## CuGaOS (P21/c)
HSE06 + SOC results
undoped conductivity over relaxation time (900 K): 0.0028 ×10¹⁸ per Ω m s

## vanadium nitride (VN) (I41md)
HSE06 + SOC results
undoped conductivity over relaxation time (a, 300 K): 0.0050 ×10¹⁸ per Ω m s
undoped conductivity over relaxation time (a, 600 K): 0.41 ×10¹⁸ per Ω m s
undoped conductivity over relaxation time (a, 900 K): 2.4 ×10¹⁸ per Ω m s
undoped conductivity over relaxation time (c, 300 K): 0.0033 ×10¹⁸ per Ω m s
undoped conductivity over relaxation time (c, 600 K): 0.27 ×10¹⁸ per Ω m s
undoped conductivity over relaxation time (c, 900 K): 1.6 ×10¹⁸ per Ω m s